Computed values

Within r²SCAN+rVV10, triclinic C17H23NO4 (#1) is found to have an energy above hull of 204 meV/atom, a cohesive energy of 4.67 eV/atom and a density of 1.42 g/cm³.